compound & symmetry & system & theory & remark & result \\
\hline
Pt5AlP & P4/mmm & (100) surface, ending in half a plane of Pt2Al over Pt3P & r²SCAN & - & tensile surface stress averaged over directions 1.3 N/m \\
Li4 Sm1 Te8 Y3 & R$\bar{3}$m & - & r2SCAN+rVV10 & 4f levels left out & energy above hull 1 meV/atom; density 5.30 g/cm³; formation energy with spin-orbit coupling -1.519 eV/atom \\